DFT results

We ran r²SCAN+rVV10 and r²SCAN on lanthanum gallium selenide (La5GaSe8) (space group I-4, No. 82) (remark: signs depend on the cell's orientation) and found that its piezoelectric strain constant d14 is -17.5 pC/N, its piezoelectric strain constant d15 is -26.4 pC/N, its piezoelectric strain constant d31 is -0.4 pC/N and its piezoelectric strain constant d36 is -15.8 pC/N.